Simulation summary

According to r2SCAN, SnHfCa2N4 (space group #10) (T/K = 300) has a lattice thermal conductivity along the a axis within a single 100 nm grain of 5.2 W/(m K), a lattice thermal conductivity along the b axis within a single 100 nm grain of 8.4 W/(m K) and an intragrain lattice thermal conductivity along c for a grain size of 100 nm of 3.4 W/(m K).

According to r2SCAN, Ba3SrRu2O9 (space group C2/c) (at 300 K) has a lattice thermal conductivity along the a axis within a single 100 nm grain of 0.82 W/(m K), a lattice thermal conductivity along the b axis within a single 100 nm grain of 0.77 W/(m K) and an intragrain lattice thermal conductivity along c for a grain size of 100 nm of 0.77 W/(m K).

According to r2SCAN, InAgS2 (space group #33) (T/K = 300) has a lattice thermal conductivity along the a axis within a single 100 nm grain of 0.62 W/(m K), a lattice thermal conductivity along the b axis within a single 100 nm grain of 0.62 W/(m K) and an intragrain lattice thermal conductivity along c for a grain size of 100 nm of 0.73 W/(m K).

At the r2SCAN level, Ba2CaB2O6 (space group #166) (T/K = 300) shows a lattice thermal conductivity along the a axis within a single 100 nm grain of 1.3 W/(m K), a lattice thermal conductivity along the b axis within a single 100 nm grain of 1.3 W/(m K) and an intragrain lattice thermal conductivity along c for a grain size of 100 nm of 0.91 W/(m K).

According to r2SCAN+rVV10, Al2HgTe4 (space group #82) (T/K = 600) has a lattice thermal conductivity along the a axis within a single 100 nm grain of 0.61 W/(m K), a lattice thermal conductivity along the b axis within a single 100 nm grain of 0.61 W/(m K) and an intragrain lattice thermal conductivity along c for a grain size of 100 nm of 0.58 W/(m K).